Calculated properties

| compound | space group | theory | CIE L* | CIELAB a* (+ red, − green) | CIELAB yellow-blue coordinate b* | CIE 1976 a,b chroma |
|---|---|---|---|---|---|---|
| LaIrCuSi<sub>2</sub> | I-4m2 | DFT (r2SCAN) | 72 | 0.00 | 8 | 8 |
| Ni5AgZn6 | Cmmm | DFT (r2SCAN) | 78 | 0.00 | 13 | 13 |
| Pu<sub>3</sub>SnH | Pm-3m | DFT (r2SCAN) | 77 | -1 | 11 | 11 |
| Mn₂Co₂NiIrAl₂ | P-4m2 | DFT (r2SCAN) | 76 | -2 | 2 | 3 |
| YPd4In2Al | R-3m | DFT (r2SCAN) | 75 | 15 | 8 | 17 |
| Pd<sub>2</sub>SbTe<sub>2</sub> | P6<sub>3</sub>/mmc | r²SCAN+rVV10 | 84 | -1 | -2 | 2 |
| Cs3CaIn2Br9 | P-3m1 | r²SCAN+rVV10 | 31 | 5 | -8 | 10 |
| Y<sub>2</sub>Ir<sub>4</sub>CuGa<sub>3</sub> | P-4m2 | DFT (r2SCAN) | 79 | 0.00 | 2 | 2 |
| LaCu2Ga | R-3m | DFT (r2SCAN) | 78 | 4 | 8 | 8 |
| La<sub>3</sub>Ni<sub>4</sub>P<sub>4</sub>O<sub>2</sub> | I4/mmm | DFT (r2SCAN) | 62 | 7 | -1 | 7 |
| Ca2ZnGa7 | P-4m2 | DFT (r2SCAN) | 82 | 1 | -2 | 2 |
| HfTiSi<sub>2</sub>As<sub>2</sub> | P4mm | DFT (r2SCAN) | 74 | 0.00 | -6 | 6 |
| half-Heusler HfIrBi | - | DFT (r2SCAN) | 72 | 2 | -4 | 4 |
| UB2 | P6/mmm | DFT (r2SCAN) | 83 | -2 | 5 | 6 |
| CaMg<sub>3</sub>Ga<sub>4</sub> | P4/mmm | DFT (r2SCAN) | 92 | 1 | 13 | 13 |
| La3Zn | Immm | DFT (r2SCAN) | 86 | -1 | 1 | 2 |
| Th<sub>2</sub>Cu | I4/mcm | DFT (r2SCAN) | 90 | 0.00 | 1 | 1 |
| TaNb2Ru | P4/mmm | DFT (r2SCAN) | 87 | -2 | 5 | 5 |
| LaCu4Zn | F-43m | DFT (r2SCAN) | 83 | -2 | 6 | 6 |
| LaYNi<sub>2</sub>P<sub>2</sub> | P-3m1 | DFT (r2SCAN) | 68 | -2 | 1 | 2 |
| SrNiSi | P2<sub>1</sub>/c | DFT (r2SCAN) | 74 | -2 | 4 | 4 |
| Ru4Zn3 | I4/mmm | DFT (r2SCAN) | 83 | 0.00 | -3 | 3 |
| chromium aluminium carbide | R3m | DFT (r2SCAN) | 74 | 1 | 2 | 3 |
| CaY3Fe | Pm-3m | DFT (r2SCAN) | 79 | 3 | 4 | 5 |
| La<sub>6</sub>CoIr<sub>2</sub>Pt | R3 | DFT (r2SCAN) | 75 | -1 | 1 | 2 |
| BaPdAg<sub>2</sub>In<sub>4</sub> | R-3m | DFT (r2SCAN) | 81 | 1 | 4 | 4 |
| NbNiTeSe | Pmna | r²SCAN+rVV10 | 71 | -1 | 2 | 3 |
| Nb<sub>5</sub>Ga<sub>2</sub>Sb | I4/mcm | DFT (r2SCAN) | 76 | 0.00 | 1 | 1 |
| BaPt<sub>2</sub>Zn<sub>3</sub> | C2/m | DFT (r2SCAN) | 80 | 3 | 6 | 7 |
| ZrCo<sub>2</sub>Ga<sub>5</sub> | I4/mmm | DFT (r2SCAN) | 76 | -1 | 2 | 2 |
| ordered Ga<sub>0.6</sub>Al<sub>0.4</sub> | P-1 | DFT (r2SCAN) | 97 | 0.00 | 0.00 | 0.00 |
| CrFe<sub>4</sub> | Fmmm | DFT (r2SCAN) | 80 | 0.00 | 2 | 2 |